Simulation summary

With MACE-MPA-0 (machine-learned potential), we obtain for AlNbO4 (F-43m) a softest optical mode frequency at q = 0 (negative if unstable) of 48.82 1/cm.
Calculations on Y2Pd2PBiO2 (P4mm) with r²SCAN yield a softest optical mode frequency at q = 0 (negative if unstable) of 47.50 1/cm.